Computed values

According to r²SCAN, Na7O2I3 (I4/mmm, #139) has a formation energy of -1.45 eV/atom.

According to r²SCAN, Fe6IrPt5 intermetallic (Immm, #71) has a formation energy of -0.30 eV/atom.

According to r2SCAN+SOC, Ga2Al5P4As3 (R3m, #160) (remark: doubtful: it includes the strain energy of another functional's geometry) has a formation energy of -0.63 eV/atom.

At the r²SCAN level, Li2CN2 (R-3, #148) shows a formation energy of -0.66 eV/atom.

According to r2SCAN+rVV10, rubidium platinum arsenide (Rb5PtAs2) (P63/mmc, #194) has a formation energy of -0.47 eV/atom.

According to OFR2, Hf2TlC MAX phase has a formation energy of -0.75 eV/atom.

According to r²SCAN, cesium calcium uranium oxide (Cs4CaU3O12) (Im-3m, #229) has a formation energy of -2.99 eV/atom.

At the vdW-DF-cx level, Ba2Mg2As2O (I4/mmm, #139) (remark: doubtful: it includes the strain energy of another functional's geometry) shows a formation energy of -1.61 eV/atom.

At the r²SCAN level, Y4Ru3Pt intermetallic (P4/mmm, #123) shows a formation energy of -0.57 eV/atom.

At the r2SCAN+rVV10 level, In3AsS6 (P-1) shows a formation energy of -0.62 eV/atom.

According to r2SCAN+rVV10, CsTcHCl6 (Cm, #8) has a formation energy of -1.28 eV/atom.

According to GAM, barium nickel oxide (Ba3NiO4) (I4/mmm, #139) has a formation energy of -1.71 eV/atom.

At the r²SCAN level, Cu2In3Sn intermetallic (Pn-3m, #224) shows a formation energy of -0.05 eV/atom.

According to r²SCAN, rubidium protactinium uranium oxide (Rb2Pa3UO12) (R-3m, #166) has a formation energy of -3.24 eV/atom.

According to r²SCAN, HoGeSi (Cmcm, #63) has a formation energy of -0.61 eV/atom.

According to PET-OMAD-S (machine-learned potential), Ag2Te2S (C2/m, #12) has a formation energy of 0.04 eV/atom.

At the r²SCAN level, Ti2V2In intermetallic (I4/mmm, #139) shows a formation energy of -0.14 eV/atom.

At the PBEsol level, PtAg3 (I4/mmm) shows a formation energy of 0.02 eV/atom.

According to PBEsol, YAu2Cd intermetallic (Fm-3m, #225) has a formation energy of -0.71 eV/atom.

At the LDA level, Pd3AgCu2 intermetallic (P4/mmm, #123) shows a formation energy of -0.07 eV/atom.

At the r²SCAN level, thallium tantalum oxide (Tl3TaO4) (I-43m, #217) shows a formation energy of -1.66 eV/atom.

At the r2SCAN+rVV10 level, cesium gallium telluride (CsGaTe2) (C2/c, #15) shows a formation energy of -0.90 eV/atom.

According to r²SCAN, SrLaNb2O8 (I-4) has a formation energy of -3.06 eV/atom.

According to r²SCAN, LiY4ZnAl2 intermetallic (R-3m, #166) has a formation energy of -0.36 eV/atom.